| crystal | symmetry | case | functional | linear specific heat coefficient γ [mJ/(mol K²)] |
|---|---|---|---|---|
| Mg2Ru2O8ClF | Cm | - | PBEsol+DMFT | 38.36 |
| TaNb2Co9 | R-3m, #166 | (0001) surface plane, film thickness 12.3 Å | PBEsol+DMFT | 73.61 |
| IrCo4Pt | C2, #5 | - | PBEsol+DMFT | 65.40 |
| TcPdO4 | P21/c | - | PBEsol+DMFT | 14.148 |
| Rh3Sb | I4/mmm | - | PBEsol+DMFT | 17.884 |
| ZrCoGe | P4/nmm | - | PBEsol+DMFT | 8.901 |
| V | Pm-3n, #223 | (001) surface plane, film thickness 6.5 Å | PBEsol+DMFT | 6.170 |
| Pd3Si4 | C2/m, #12 | - | PBEsol+DMFT | 5.096 |
| PdGe4 | Ccce, #68 | - | PBEsol+DMFT | 3.220 |
| CoPtNi2Ge2 | P4mm | on the lattice of PdPtNi2Ge2 | PBEsol+DMFT | 20.610 |
| Zr2V2B3 | C2/m, #12 | - | PBEsol+DMFT | 10.815 |
| Rb3MoSe4 | I-43m | - | PBEsol+DMFT | 27.616 |
| SrRuIrS6 | P312, #149 | - | PBEsol+DMFT | 16.812 |
| PdAgO2 | Pmmm | - | PBEsol+DMFT | 4.468 |
| Nb2B3 | Cmcm, #63 | - | PBEsol+DMFT | 3.425 |
| TaRh2 | Cmcm | on the lattice of TaPt2 | PBEsol+DMFT | 7.395 |